First-principles data

Compound	Symmetry	System	Functional	Remark	Result
WReCo<sub>2</sub>	Amm2, No. 38	-	r2SCAN meta-GGA	-	volume per atom 13.2 Å³ per atom
MoGeSi	Fdd2, No. 43	-	GAM	-	volume per atom 13.5 Å³ per atom
ScNi<sub>3</sub>P<sub>2</sub>	C2/m, No. 12	-	r2SCAN meta-GGA	-	elastic tensor component C<sub>11</sub> 322 GPa; elastic tensor component C<sub>12</sub> 120 GPa; elastic tensor component C<sub>13</sub> 132 GPa; elastic tensor component C<sub>22</sub> 296 GPa; elastic tensor component C<sub>23</sub> 133 GPa; elastic tensor component C<sub>33</sub> 255 GPa
MgGeN<sub>2</sub>	P6<sub>3</sub>/mmc, No. 194	-	DFT (PBEsol)	doubtful: the gap is so narrow that the bands may be inverted	m<sub>h</sub>* (harmonic average over directions) 1.072 m_e
ScZrAl<sub>4</sub>	F-43m, No. 216	-	RPA@r2SCAN	-	E<sub>form</sub> -0.54 eV per atom
Fe<sub>5</sub>Pt<sub>4</sub>	I4/mmm, No. 139	-	r2SCAN meta-GGA	-	shortest Fe–Fe bond length 2.67 angstrom; NN Fe–Pt separation 2.67 angstrom
pentaerythritol (C<sub>5</sub>H<sub>12</sub>O<sub>4</sub>)	-	-	r2SCAN+rVV10	-	NN H–O separation 0.98 angstrom; NN C–H separation 1.09 angstrom; shortest C–C bond length 1.53 angstrom
Zr<sub>2</sub>VS<sub>4</sub>Te<sub>2</sub>	-	Bi-for-Te substitution (next to 2 V and 1 Zr) in a sheet, 1 in 6	rMS-RPBEl	doubtful: it includes the strain energy of another functional's geometry	energy of substitution 0.94 eV
Pt<sub>10</sub>PbGeP<sub>2</sub>	I4/mmm, No. 139	-	BLYP	-	density of states within about 0.4 eV of the Fermi energy 0.407 states/eV per atom
Cu2BeSnS4	I-42m	Cu vacancy, in the growth that favours it most	r2SCAN with HSE06 band edges	-	defect formation energy with E<sub>F</sub> halfway between the VBM and CBM 0.48 eV
(001)-oriented MgMnV(PO<sub>4</sub>)<sub>2</sub>F<sub>2</sub> surface	P-1, No. 2	O termination above V	r2SCAN meta-GGA	-	electron work function 6.38 eV
BaSr2Cd4	Immm	-	r2SCAN meta-GGA	-	magnitude of the Sr quadrupole coupling constant 3.72 MHz; maximum strontium nuclear quadrupole resonance (NQR) frequency 0.613 MHz